First-principles data

Crystal & Space group & System & Theory & Remark & Result & measured \\
\hline
hexagonal As1 Na3 Sb2 Sr3 & P-62m, #189 & - & r2SCAN+SOC & - & theoretical band gap 1.49 eV & - \\
monoclinic Ca2 Ni1 O6 V1 & P2$_1$/m, #11 & - & r2SCAN+U & - & total magnetic moment per atom 0.10 μB/atom & - \\
HfZrO4 & P-4m2 & - & DFT (r2SCAN) & - & electron eff. mass (ab plane) 0.75 m0; electron m* (∥ c) 2.8 m0 & - \\
tetragonal As2 Mg1 & I4$_1$22, #98 & - & hybrid DFT (HSE06) & - & theoretical minimum direct band gap 1.49 eV; theoretical band gap including spin-orbit coupling 1.47 eV & - \\
monoclinic Br1 Fe1 O5 Te2 & P2$_1$/c, #14 & - & LAK & - & formation energy from the elements -1.25 eV/atom & - \\
tetragonal C2 Ca1 & I4/mmm, #139 & - & r2SCAN+rVV10 & - & total magnetic moment per atom 0.00 μB/atom & - \\
triclinic C$_{16}$H$_4$Cl$_4$N$_4$ & P-1, #2 & 0.5 GPa & rVV10 & - & theoretical direct gap E$_g$,dir 1.561 eV & - \\
cubic Np1 Zn3 & Pm-3m, #221 & - & SevenNet-l3i5 (machine-learned potential) & not the ground state & Hill shear modulus 25.33 GPa; E$_{VRH}$ 63.42 GPa; highest phonon frequency at q = 0 for the cell used in the calculation 119.2 cm^-1; Poisson's ratio (Hill) 0.252 & - \\
monoclinic Mg3 Ru2 Y2 & C2/m, #12 & - & DFT (r2SCAN) & - & mean atomic volume 21.8 Å3/atom & - \\
SnH3Br & Cmc21 & - & HSE06+D3 & - & mass density 3.253 g/cm³; nearest-neighbor distance averaged over all atoms 1.875 Å; lattice parameter a 7.915 Å; lattice parameter b 5.938 Å; c-axis lattice parameter 8.759 Å; mean Sn-site bond distance (CN = 3) 1.690 Å & - \\
Si & - & Al–Ni defect pair ($\mathrm{Al_{Si}}$–$\mathrm{Ni_{i}}$) & hybrid DFT (HSE06) & - & association energy (energy cost of separating the pair) for E$_F$ at the VBM 0.78 eV; association energy (energy cost of separating the pair) for E$_F$ at midgap 0.21 eV; association energy (energy cost of separating the pair) for E$_F$ at the CBM 0.10 eV; association energy (energy cost of separating the pair) for neutral pair from neutral constituents 0.78 eV & - \\
P63/mmc AgAlO2(10-10) on I-42d CuInS2(101) & - & - & r2SCAN+rVV10 & - & work of separation per unit area 0.731 J/m2; shortest film–substrate distance 2.16 Å; interface dipole -0.941 eV & - \\
orthorhombic Cu1 La1 & Cmcm, #63 & - & DFT (r2SCAN) & - & unscreened Drude ħω_p 3.49 eV; lowest bare plasma energy over all polarisations 3.02 eV; lowest volume plasmon energy E$_p$ 11.76 eV; LSPR quality factor −ε′/ε″ (λ = 633 nm) 0.63; solar-weighted absorptance of an optically thick sample 36 %; visible light transmittance of a 10 nm film 34 % & - \\
rhombohedral Al1 Cr1 O6 Sc2 & R3, #146 & - & r2SCAN+U & - & largest sphere-integrated spin magnetic moment 2.40 μ_B & - \\
monoclinic HfO2 & P21/c & Ca on Hf's site next to Ca on Hf's site & hybrid DFT (HSE06) & the host may rearrange around Ca_Hf–Ca_Hf(-2) & metastable (2-/3-) charge transition level above the VBM 2.46 eV; metastable (2-/3-) charge transition level below the CBM 3.22 eV & - \\
orthorhombic Ge2 Pb1 & Imm2, #44 & - & hybrid DFT (HSE06) & - & formation energy from the elements 0.21 eV/atom & - \\
hexagonal Hf1 Sn1 Ti4 & P6/mmm, #191 & - & DFT (r2SCAN) & - & absolute value of eQV_zz/h at the titanium nucleus 4.07 MHz; max. NQR freq. (Ti) 0.871 MHz; V$_{zz}$(Sn) -7.54 ×10²¹ V/m²; η of the EFG at Sn 0.00 & - \\
rhombohedral At1 La1 Na2 O6 & R-3, #148 & - & hybrid DFT (HSE06) & - & theoretical minimum direct band gap 3.06 eV; theoretical band gap including spin-orbit coupling 2.81 eV; theoretical minimum direct band gap with spin-orbit coupling 3.11 eV & - \\
tetragonal Al1 Np1 O6 Rh1 & P4$_2$nm, #102 & - & DFT (r2SCAN) & - & mean atomic volume 11.1 Å3/atom & - \\
monoclinic Ce1 N4 Np1 Rb2 & P2/m, #10 & - & DFT (r2SCAN) & - & largest sphere-integrated spin magnetic moment 1.10 μ_B & - \\
AgSnO(AsO4) & C2/c & Mn on Sn's site & r2SCAN with HSE06 band edges & further charges may be stable & (0/-) charge transition level above the VBM 1.38 eV; (0/-) charge transition level below the CBM 0.91 eV & - \\
cubic Ga1 Ni5 Se8 & F-43m, #216 & - & DFT (r2SCAN) & - & plasma frequency 2.48 eV; rms band velocity at the Fermi level 3.50 ×10⁵ m/s; ρλ 30.5 ×10⁻¹⁶ Ω m²; transport spin polarisation 100 % & - \\
orthorhombic Br2 Cl1 Cs1 Li2 & Cmcm, #63 & - & hybrid DFT (HSE06) & - & theoretical minimum direct band gap 6.09 eV; theoretical band gap including spin-orbit coupling 5.97 eV & - \\
rhombohedral Li4 Pu3 S8 Zr1 & R-3m, #166 & - & hybrid DFT (HSE06) & - & theoretical band gap 0.00 eV & - \\
hexagonal Ge1 N2 Sb1 Ti4 & P-6m2, #187 & - & DFT (r2SCAN) & - & average volume of titanium atoms by Bader partitioning 9.6 Å^3; average volume of germanium atoms by Bader partitioning 22.2 Å^3; average volume of antimony atoms by Bader partitioning 24.9 Å^3; average volume of nitrogen atoms by Bader partitioning 12.0 Å^3 & - \\
tetragonal Ba1 Ni4 Si4 & I4/m, #87 & - & DFT (r2SCAN) & metallic, and in good metals electrons carry most of the heat & K/G 3.09; P-wave velocity V$_P$ 5.33 km/s; v$_t$ 2.53 km/s; average acoustic velocity 2.85 km/s; Debye temperature T$_D$ 343 K; minimum phonon thermal conductivity 0.94 W/m-K & - \\
monoclinic Ba1 Na1 S4 Ta1 & P2$_1$/c, #14 & - & r2SCAN+rVV10 & - & convex hull distance ΔE$_{hull}$ 0.0 meV atom⁻¹; atomisation energy per atom 5.08 eV/atom; mass density 4.23 g/cm³; spin-orbit-corrected formation energy per atom -1.649 eV/atom & - \\
monoclinic Ga1 P1 S2 Y4 & P2/m, #10 & - & DFT (r2SCAN) & - & elastic constant C$_{11}$ 139 GPa; elastic constant C$_{12}$ 43.7 GPa; elastic constant C$_{13}$ 50.8 GPa; elastic constant C$_{22}$ 146 GPa; elastic constant C$_{23}$ 56.0 GPa; elastic constant C$_{33}$ 134 GPa & - \\
orthorhombic Ag2 Cl3 Cs1 & Immm, #71 & - & GAM & - & lowest zone-centre optic mode frequency (negative when imaginary) 24.14 cm^-1; average high-frequency dielectric constant 3.127; direction-averaged n(0) 1.768 & - \\
La3Ni2PdSn3 & P-62m & - & DFT (r2SCAN) & - & number of 4d electrons per palladium atom in filled states 9.2; centre of gravity of the occupied Pd 4d states with respect to the Fermi energy -3.71 eV; number of 5s electrons per tin atom in filled states 1.3; centre of gravity of the occupied Sn 5s states with respect to the Fermi energy -7.71 eV; number of 5p electrons per tin atom in filled states 2.7; centre of gravity of the occupied Sn 5p states with respect to the Fermi energy -2.68 eV & - \\
monoclinic C1 Fe1 O3 & C2/c, #15 & - & r2SCAN+U & - & largest sphere-integrated spin magnetic moment 3.49 μ_B & C1 Fe1 O3 (calcite type, R-3c): ordered moment 5 μB (for Fe, neutron diffraction) \\
orthorhombic Ba1 F4 H2 O2 Te1 & Pmn2$_1$, #31 & - & DFT (r2SCAN) & - & absolute value of eQV_zz/h at the oxygen nucleus 6.67 MHz; max. NQR freq. (O) 1.77 MHz & - \\